DFT results

We ran r2SCAN+rVV10 on Cs3BS3 (P21/c) and found that its Pugh's ratio B/G is 2.06, its longitudinal speed of sound is 2.79 km/s, its shear wave velocity is 1.52 km/s, its mean acoustic wave velocity is 1.69 km/s, its Debye temperature is 158 K and its amorphous limit of the lattice thermal conductivity is 0.32 W m-1 K-1. We ran r²SCAN on Zr4SbAs2P (P-6m2) and found that its zirconium 4d occupation number per atom is 3.1, its EF-referenced center of mass of the occupied Zr 4d partial DOS is -2.96 eV, its antimony 5s occupation number per atom is 1.5, its EF-referenced center of mass of the occupied Sb 5s partial DOS is -9.90 eV, its antimony 5p occupation number per atom is 3.6 and its EF-referenced center of mass of the occupied Sb 5p partial DOS is -3.13 eV. We ran r2SCAN+U on FeCo2GeO6 (R3) and found that its average second-order on-site IFC of Co atoms is 338 N/m, its average second-order on-site IFC of Fe atoms is 236 N/m, its average second-order on-site IFC of Ge atoms is 395 N/m and its average second-order on-site IFC of O atoms is 247 N/m. When AlPS4 (I222) (at 600 K) is calculated with r2SCAN+rVV10, the frequency at 50% cumulative lattice thermal conductivity is 165 1/cm and the frequency at 90% cumulative lattice thermal conductivity is 313 1/cm. We ran r²SCAN on RhCoZr6 (I4/mmm) and found that its energy width ΔE of the hyperbolic window is 0.00 eV and its ⟨ε2^inter⟩ (800–2500 nm) is 52. When Sr4N2Te (Cmcm) is calculated with r2SCAN+rVV10, the theoretical direct band gap is 0.78 eV and the theoretical energy gap including spin-orbit interaction is 0.56 eV. We ran r2SCAN+U on Sr3Mn2RuO9 (P-3m1) and found that its Sr-4d N(EF) per eV per Sr atom is 0.001, its Mn-3d N(EF) per eV per Mn atom is 0.39, its Ru-4d N(EF) per eV per Ru atom is 0.062 and its O-2p N(EF) per eV per O atom is 0.050. When Hg4MgSTe4 (Imm2) (-3% uniaxial strain along [001], other dimensions held) is calculated with HISS, the theoretical Eg^dir is 0.740 eV, the energy difference ΔE with respect to the unstrained lattice is 5.344 meV atom⁻¹ and the uniaxial stress σ (positive in tension) is -1.785 GPa.